First-principles data

* Sc4PTe4 (space group C2/m, monoclinic): r2SCAN electronic density of states near the Fermi level (within about 0.2 eV) 0.354 states/eV per atom
* quaternary Heusler VFeCoSi: r2SCAN electronic density of states near the Fermi level (within about 0.2 eV) 0.301 states/eV per atom, Fermi velocity averaged over the Fermi surface 2.184 10⁵ m/s, spin polarisation near the Fermi level 89.51 %, maximum atom-resolved spin moment 1.265 μB
* Mg2SbN (space group R-3m, rhombohedral): SCAN+rVV10 electronic density of states near the Fermi level (within about 0.2 eV) 0.121 states/eV per atom
* NbNi3 (space group R-3m, rhombohedral), (0001) slab, 12.8 Å thick film: EV93 electronic density of states near the Fermi level (within about 0.2 eV) 0.512 states/eV per atom
* CrIr5 (space group P4/mmm, tetragonal), (110) slab, 3.8 Å thick film: r2SCAN (remark: doubtful: the cells may be in different spin or electronic states, so their differences needn't come from the stated change) electronic density of states near the Fermi level (within about 0.2 eV) 1.740 states/eV per atom
* BaIrSiO6 (space group P312, trigonal), +2% uniaxial deformation along [11-20]: vdW-DF-C09 electronic density of states near the Fermi level (within about 0.2 eV) 0.661 states/eV per atom, spin polarisation near the Fermi level 27.67 %, maximum atom-resolved spin moment 0.603 μB
* NbPt (space group P4/nmm, tetragonal): r2SCAN electronic density of states near the Fermi level (within about 0.2 eV) 0.607 states/eV per atom, Fermi velocity averaged over the Fermi surface 5.015 10⁵ m/s, direction-averaged ωp 5.657 eV, intraband plasma frequency ωp (E ∥ ab) 6.091 eV, intraband plasma energy for polarisation parallel to the c axis 4.671 eV, bulk resistivity × MFP, directional mean 9.335 10⁻¹⁶ Ω m²
* Pd2AuTe6 (space group P-31m, trigonal): HISS+SOC electronic density of states near the Fermi level (within about 0.2 eV) 0.438 states/eV per atom